1. Ag₂GaInO₄(112̄0) surface (P3̄m1), Ag2GaInO4 termination above Ag2GaInO4, from the bulk band edges: DFT-r2SCAN surface electron affinity 4.41 eV
2. NaTlIn2I4 (P2/m): r2SCAN+rVV10 mean Bader basin volume (Na) 10.9 Å³, mean Bader basin volume (Tl) 32.5 Å³, mean Bader basin volume (In) 32.4 Å³, mean Bader basin volume (I) 51.8 Å³